DFT results

When MoOs3 (Pmmn) (+0.75% biaxial strain in the (100) plane) is calculated with DFT-r2SCAN, the longest distance from Mo to its first shell of neighbours is 2.795 Å and the strain normal to the (100) plane is -0.471 %.